Calculated properties

zinc-blende indium(III) phosphide (space group F-43m), pair made of an interstitial H atom and a Si substitutional on In by r²SCAN → complex binding energy for (Si_In-H_i)•• formed from Si_In• + H_i• (positive means attraction) -0.17 eV, complex binding energy for (Si_In-H_i)× formed from Si_In• + H_i′ (positive means attraction) 0.92 eV
zinc-blende cadmium telluride (space group F-43m), pair made of a Cd vacancy and a Br substitutional on Te by r²SCAN → complex binding energy for (Br_Te-V_Cd)′ formed from Br_Te• + V_Cd′′ (positive means attraction) 0.95 eV
beta-silicon nitride, pair made of an O substitutional on N and a Hf substitutional on Si by r²SCAN (remark: some electrons of Hf_Si(-2) may be the host's own; the host may rearrange around O_N(-1)) → complex binding energy for (Hf_Si-O_N)′′′ formed from Hf_Si′′ + O_N′ (positive means attraction) 1.94 eV
theta-aluminum oxide, pair made of an interstitial H atom and a Si substitutional on Al by HSE06 → complex binding energy for (Si_Al-H_i)•• formed from Si_Al• + H_i• (positive means attraction) -0.44 eV, complex binding energy for (Si_Al-H_i)× formed from Si_Al• + H_i′ (positive means attraction) 1.04 eV